Calculated properties

compound & space group & system & method & result \\
\hline
Mg2Ni10As3P & C2 & +3% biaxial strain in the (010) plane & HSE06 hybrid DFT & mean density of states in a window of roughly ±0.4 eV centred on EF 0.399 states/eV per atom; energy difference ΔE with respect to the unstrained lattice 12.57 meV atom⁻¹; average in-plane stress (tensile positive) 4.992 GPa \\
Mo3TaTi & Fmm2, no. 42 & - & HISS & mean density of states in a window of roughly ±0.4 eV centred on EF 0.685 states/eV per atom \\
La6InPbGe & P-6 & - & HSE06 hybrid DFT & mean density of states in a window of roughly ±0.4 eV centred on EF 0.938 states/eV per atom; isotropic shear modulus μ (Hill approximation) 16.02 GPa; Hill Young's modulus EH 42.95 GPa; Γ-point frequency of the computational cell's topmost phonon branch 160.4 cm^-1; mixing enthalpy with respect to P-62m La6InGe2 and P-62m La6InPb2 1.563 meV atom⁻¹; isotropic Poisson ratio (VRH) 0.340 \\
Ga8Pt5NiSr2 & Imma, no. 74 & far pair & rev-vdW-DF2 & mean density of states in a window of roughly ±0.4 eV centred on EF 0.441 states/eV per atom \\